DFT results

Crystal	Symmetry	Case	experiment	Method	Result
Zr3Co3Ga3H2	P-62m	-	-	r2SCAN meta-GGA	total magnetic moment per atom 0.1 μB/atom
Sn5Sb4Te3	P-3m1	-	-	r2SCAN+rVV10	width of the photon-energy range with indefinite permittivity 0.00 eV; chroma C* 2; color coordinate L* 92; red–green coordinate a* -1; CIELAB yellow-blue coordinate b* 1; lowest plasma energy ħω_p over all polarisations 4.46 eV
LiSrH2Br	P4/nmm	-	-	GGA-PBEsol	enthalpy of formation -0.9 eV per atom
Ge3Si7	Cm	-0.8% uniaxial strain along [010]	-	RPBE	directionally averaged hole effective mass (harmonic mean) 0.178 m₀
MgCdZn6O8	Cm	+1% biaxial strain in the (001) plane, other dimensions held	-	r2SCAN+D3(BJ)-ATM	calculated E_g 1.3 eV
Y2GeIBr	P3m1	-	-	GGA-PBE	cell volume per atom 34 A^3/atom
Cl2O	I41/amd	-	-	r2SCAN+rVV10	total magnetic moment per atom 0.0 μB/atom
SrSbSe3	R-3	freestanding sheet, 2-layer-thick film	-	PET-OMat-S+D3(BJ) (machine-learned potential)	energy of cleavage 0.3 J m-2
Ba4Nb7O15	P4/mmm	-	-	r2SCAN meta-GGA	enthalpy of formation -2.9 eV per atom
Mg2ZnTeO6	P-1	-	-	PBE0	cell volume per atom 11 A^3/atom
ZnSiN2	P3m1	-	-	GGA-PBE	directionally averaged hole effective mass (harmonic mean) 0.582 m₀; Voigt–Reuss–Hill shear modulus 91.43 GPa; isotropic Young's modulus in the Voigt–Reuss–Hill (VRH) scheme 231.8 GPa; second-order elastic constant C11 299.3 GPa; second-order elastic constant C12 113.1 GPa
NiAs-type iron(II) sulfide	-	-	formation enthalpy = -22.72 kcal/mol, or -0.4926 eV/atom (NiAs type, 298 K)	r2SCAN meta-GGA	enthalpy of formation -0.4 eV per atom